DFT results

AgCoCl3 (No. 36), sheet, 1-layer-thick film | rVV10 (remark: not the ground state) | surface electron affinity: 5.73 eV
Ca2(O2)F2 (1 1 -1) (No. 12), F termination above O, from the bulk band edges | DFT-r2SCAN | surface electron affinity: 1.20 eV
SrMn(CO3)2 (10-14) (No. 148), O termination above O and SrMnC2O2, from the bulk band edges | DFT-HSE06 | surface electron affinity: 0.75 eV
AgInW2O8 (1 1 0) (No. 13), O termination above O, WO, In and O, from the bulk band edges | DFT-HSE06 | surface electron affinity: 4.48 eV
Ca3Ga2N4 (C2/c), (101) surface, ending in Ga over N, from the bulk band edges | DFT-r2SCAN | surface electron affinity: 0.63 eV
NaGaH4 (0 0 1) (No. 63), H termination above NaGaH2, from the bulk band edges | DFT-r2SCAN | surface electron affinity: 1.54 eV
Ca3Mn2Si3O12 (1 1 0) (No. 88), a half layer of O termination above Mn4O4, from the bulk band edges | r²SCAN+U | surface electron affinity: 4.44 eV
Cu2GaBSe4 (1 0 1) (No. 82), Cu termination above Se, from the bulk band edges | DFT-r2SCAN | surface electron affinity: 3.70 eV